With r²SCAN, we obtain for Y8Si11 (011) (Imm2) (terminated by Si over Y) an electron work function of 3.61 eV.
With r²SCAN, we obtain for the (112) surface of FeCo5Ga2 (P4/mmm) an electron work function of 4.67 eV.
With r²SCAN, we obtain for the (110) surface of Mg8PdPt2 (Immm) an electron work function of 3.38 eV.
With HSE, we obtain for PtY3 (100) (Pnma) (slab thickness = 3.5 Å) (remark: doubtful: the run may have ended in a false, metastable or unconverged electronic or spin state) an electron work function of 2.41 eV.
With r2SCAN+rVV10, we obtain for Au3Zr (021) (Pmmn) an electron work function of 4.58 eV.
With r2SCAN+rVV10, we obtain for the (310) surface of Nb5Ge3 (I4/mcm) an electron work function of 4.11 eV.
With GGA-PBEsol, we obtain for RhHf3O (150) (Cmcm) an electron work function of 3.82 eV.
Calculations on a (101) film of LaY2Sc2 (about 12 Å thick (on the ordered crystal's own axes), with Hf for the outermost Sc) with HSE yield an electron work function of 3.00 eV.